Task: estimate the r2SCAN result for Ba3Mn2IrO9 in R-3m.
Answer: energy above hull 29 meV/atom, cohesive energy 5.34 eV/atom, density 7.14 g/cm³ and formation energy with spin-orbit coupling -2.335 eV/atom

Q: What does r2SCAN give for Na2Mo3Te3O16 in C2?
A: The energy above hull is 9 meV/atom, the cohesive energy is 4.72 eV/atom, the density is 4.78 g/cm³ and the formation energy with spin-orbit coupling is -1.739 eV/atom.

Q: What does r2SCAN+rVV10 give for C24H24CuN6O14S2 in P-1?
A: The energy above hull is 199 meV/atom, the cohesive energy is 4.96 eV/atom and the density is 1.76 g/cm³.

Q: What does r2SCAN+rVV10 give for ordered RbMg0.5Cd0.5Cl3 in R-3m?
A: The energy above hull is 18 meV/atom, the cohesive energy is 3.32 eV/atom and the density is 3.24 g/cm³.

Task: estimate the r2SCAN+U result for Li2CuHgF6 in P21/c.
Answer: energy above hull 46 meV/atom, density 5.67 g/cm³ and formation energy with spin-orbit coupling -2.274 eV/atom

Task: estimate the r2SCAN+rVV10 result for FrAcSe2 in R-3m.
Answer: energy above hull 0.0 meV/atom, density 6.45 g/cm³ and formation energy with spin-orbit coupling -2.062 eV/atom

Task: estimate the r2SCAN+rVV10 result for NpH2Br8 in C2/m.
Answer: energy above hull 46 meV/atom, cohesive energy 2.73 eV/atom, density 4.43 g/cm³ and formation energy with spin-orbit coupling -0.797 eV/atom

Q: What does r2SCAN give for Na5YW4O16 in I41/a?
A: The energy above hull is 0.0 meV/atom, the cohesive energy is 5.87 eV/atom, the density is 5.39 g/cm³ and the formation energy with spin-orbit coupling is -2.519 eV/atom.